DFT results

Task: estimate the PET-OMAD-S (machine-learned potential) result for SrLa [P-3m1].
Answer: volume of the unit cell 167.3 Å³ and number of atoms in the cell 4

Q: What does r2SCAN+U give for spinel MnFe2O4?
A: The unit-cell volume (Z = 8) is 621.0 Å³ and the volume per atom is 11.09 Å³.

Task: estimate the PBEsol result for RbNaCdTe2 [I-4m2].
Answer: conventional cell volume (Z = 2) 336.2 Å³

Task: estimate the r2SCAN+D3(BJ)-ATM result for rhombohedral Ti2Ge5C7 [No. 160].
Answer: unit-cell volume (hexagonal axes) 513.2 Å³ and number of formula units Z 3

Q: What does r2SCAN+rVV10 give for monoclinic SrGa2PaI8 [No. 10]?
A: The volume of the unit cell is 517.2 Å³ and the number of formula units Z is 1.

Task: estimate the r2SCAN+rVV10 result for monoclinic C6H5N3 [No. 11].
Answer: unit cell volume 271.6 Å³ and number of atoms in the cell 28

Task: estimate the r²SCAN result for cubic Ru2AlSi [No. 225].
Answer: unit-cell volume (Z = 4) 202.2 Å³

Task: estimate the PBEsol result for Lu2NiPd [Pmma].
Answer: unit cell volume 146.6 Å³ and number of atoms in the cell 8

Q: What does r²SCAN give for HfZrNbVN4 [P1]?
A: The unit cell volume (Z = 2) is 175.9 Å³ and the volume per atom is 11.00 Å³.

Q: What does PBEsol give for monoclinic Sn4STe3 [No. 6]?
A: The unit cell volume is 236.1 Å³ and the number of formula units Z is 1.

Q: What does r²SCAN give for Pt2Cu3Ga [Pmm2]?
A: The volume of the unit cell is 79.80 Å³ and the number of formula units Z is 1.

Q: What does PBE give for nitratine (NaNO3)?
A: The unit cell volume (hexagonal axes) is 404.2 Å³ and the number of formula units Z is 6.

Task: estimate the SevenNet-l3i5 (machine-learned potential) result for cubic ZrCoZnIn [No. 216].
Answer: cell volume V 263.5 Å³ and number of formula units Z 4

Task: estimate the r²SCAN result for Sr4Te3 [Pm-3m].
Answer: unit cell volume (7 atoms) 295.1 Å³ and volume per atom 42.16 Å³

Q: What does r²SCAN give for MgMn3As2 [P-4m2]?
A: The cell volume V (6 atoms) is 101.2 Å³.

Task: estimate the r²SCAN result for orthorhombic Zr2CrHf2Mn [No. 63].
Answer: unit-cell volume (Z = 4) 445.7 Å³ and volume per atom 18.57 Å³